First-principles data

BaS3 [P-421m, No. 113] | r²SCAN+rVV10 | conduction-band density of states effective mass: 1.36 m₀ | minimum directional electron effective mass: 0.58 m₀ | electron effective mass in the heaviest direction: 2.64 m₀ | energy separation to the next conduction band at the CBM: 0.19 eV | hole density-of-states effective mass: 2.29 m₀ | m_h* along the lightest direction: 1.39 m₀
TiNiSi-type LaPtSn [Pnma] | PBEsol | total magnetic moment per atom: 0.00 Bohr magnetons per atom